Calculated properties

| Crystal | Symmetry | Case | observed | Method | Remark | Result |
|---|---|---|---|---|---|---|
| orthorhombic NbCoBe | Imma | - | - | PBEsol | - | volume 11.6 A^3/atom |
| rhombohedral Pt3Mn4 | R3 | under an applied pressure of 5 GPa | - | HSE12s | not the ground state | magnetic moment per atom 2.65 μB/atom |
| orthorhombic Rb4Pd2PoSe2S | Pmma | - | - | vdW-DF3-opt2 | - | formation energy per atom -0.85 eV atom⁻¹ |
| hexagonal MgCo3Ru3P4 | P-6m2 | 99Ru Mössbauer parameters | - | r2SCAN | - | Ru IS vs. Ru metal -0.43 mm/s; quadrupolar coupling constant at the Ru nucleus 0.55 mm/s; Ru-site Vzz 7.06 ×10²¹ V/m²; ηQ(Ru) 0.61 |
| rhombohedral BiInS2 | R-3m | - | - | r2SCAN+rVV10 | may be too low, without LO-TO splitting | maximum phonon frequency 229 cm-1 |
| monoclinic CaCoF5 | Cm | - | - | r2SCAN+U | - | Ca-site Vzz 2.06 ×10²¹ V/m²; ηQ(Ca) 0.61; modulus of the calcium nuclear quadrupole coupling e²Qq/h 2.03 MHz; Ca NQR frequency ν_NQR (highest line) 0.418 MHz; Co-site Vzz 18.8 ×10²¹ V/m²; ηQ(Co) 0.33 |
| a-Ge0.28As0.23Te0.3Se0.19 | - | - | - | r2SCAN+rVV10 | a learned potential made the glass | mass density ρm 4.972 g/cm³; elastic modulus 22.348 GPa; average atomic coordination 2.813; average bond length 2.540 Å; E_form 0.007 eV atom⁻¹ |
| monoclinic Rb3OsO4(OH)2 | P21/m | - | - | r2SCAN shifted to the HSE06 gap | - | theoretical absorption threshold measured from the band-gap energy 0.01 eV; direct absorption edge (α = 10 μm⁻¹) 3.94 eV; linear absorption coefficient (direct transitions, 589 nm) 0.00 per μm; η_max of an ideal 0.5 μm thick solar cell (direct transitions only) 8.4 % |
| monoclinic (H3O)Fe(H5O2)F5·2H2O | Pc | - | - | r2SCAN+U+rVV10 | - | formation energy per atom -1.49 eV atom⁻¹ |
| CsCl-type HoRh | - | - | formation enthalpy = -174 kJ/mol, or -0.904 eV/atom (298 K, high temperature calorimetry) | PBE0 | - | formation energy per atom -1.12 eV atom⁻¹ |
| rhombohedral Hf3TaC4 | R-3m | - | - | r2SCAN | - | volume 12.1 A^3/atom |
| triclinic C13H9IN2O2 | P-1 | - | - | r2SCAN+rVV10 | - | electron effective mass mn* (density of states) 11 m₀; conduction band effective density of states Nc at 300 K 9.6e+20 per cm³; energy of the next conduction band above the lowest one 0.00 eV; effective mass (holes) 11 m₀; valence-band density-of-states effective mass 11 m₀; valence-band effective DOS at 300 K 9.4e+20 per cm³ |
| hexagonal Y3CuSnSe7 | P63 | - | - | r2SCAN | - | Sn-site Vzz -2.08 ×10²¹ V/m²; ηQ(Sn) 0.00 |
| LaMo6Te8 | R-3 | - | - | r2SCAN+rVV10 | - | interband part of Im ε(ω) at a photon energy of 0.5 eV 8.1; interband part of Im ε(ω) at a photon energy of 0.75 eV 4.7; interband part of Im ε(ω) at a photon energy of 1 eV 6.4; interband part of Im ε(ω) at a photon energy of 1.25 eV 7.3; interband part of Im ε(ω) at a photon energy of 1.5 eV 8.2; interband part of Im ε(ω) at a photon energy of 2 eV 12 |
| tetragonal LaPtGe2Sn | I4mm | - | - | PBEsol | - | density of states within about 0.2 eV of the Fermi energy 0.284 states/eV per atom |
| rhombohedral MgGa2Te4 | R-3m | - | - | r2SCAN+rVV10 | without LO-TO splitting | highest Γ-point phonon frequency 263 cm-1 |
| monoclinic Hf2Se3 | P21/m | - | - | HSE06 | - | theoretical bandgap 0.00 eV |
| orthorhombic La2Ni2Si | Immm | - | - | r2SCAN | - | La-site Vzz 8.50 ×10²¹ V/m²; ηQ(La) 0.82; modulus of the lanthanum nuclear quadrupole coupling e²Qq/h 42.3 MHz; La NQR frequency ν_NQR (highest line) 8.41 MHz; Ni-site Vzz 4.91 ×10²¹ V/m²; ηQ(Ni) 0.14 |
| C40 VGe2 | P6422 | - | - | r2SCAN | - | occupation n_3d per V atom 4.1; occupied V 3d band centre relative to EF -1.79 eV; occupation n_4s per Ge atom 1.4; occupied Ge 4s band centre relative to EF -8.85 eV; occupation n_4p per Ge atom 2.7; occupied Ge 4p band centre relative to EF -4.42 eV |
| monoclinic LaAuTe2 | Pm | - | - | r2SCAN+rVV10 | - | conduction-band effective mass along a 0.33 m₀; me* along b 0.33 m₀; me* (⊥ ab) 7.8 m₀ |
| cubic BaNi3As3 | Pm-3n | - | - | r2SCAN | - | real dielectric function ε1(633 nm) -11; optical dielectric constant (imaginary part, 633 nm) 9.7 |
| C12H16I3KMnO15 | P1 | - | - | HSE06 | - | theoretical Eg (direct) 2.77 eV; theoretical energy gap including spin-orbit interaction 2.55 eV |
| film of antifluorite Ir2P(111) on hexagonal WSe2(0001) | - | - | - | r2SCAN+rVV10 | this method failed a lab check: work of separation | work of separation per unit area 0.96 J m⁻² |
| orthorhombic NaAgZnF4 | Imma | O atom occupying a F lattice site (O_F), 8h site at (0, 0.05, 0.24) | - | r2SCAN with HSE06 band edges | further charges may be stable | no-phonon line energy for hole trapping by the defect in charge state -1 1.92 eV; Franck–Condon relaxation energy on hole trapping by the -1 charge state 0.70 eV; classical barrier for nonradiative hole capture in charge state -1 0.52 eV; PL peak position for radiative hole capture by the -1 charge state 1.21 eV |